Simulation summary

compound, space group, case, method, result
monoclinic SrNb2O6, "P21/c, No. 14", "V_Sr, at the chemical potential limit most favorable to the defect", r2SCAN with HSE06 band edges, "E_f(q = +4, EF = E_VBM) -0.57 eV; E_f(q = +3, EF = E_VBM) -0.26 eV; E_f(q = +2, EF = E_VBM) 0.80 eV; E_f(q = +1, EF = E_VBM) 2.04 eV; E_f(q = -2, EF = E_VBM) 6.48 eV"
tetragonal Hf3Fe6H8, "I41/a, No. 88", -, DFT (PBEsol), total magnetic moment per atom 0.00 Bohr magnetons per atom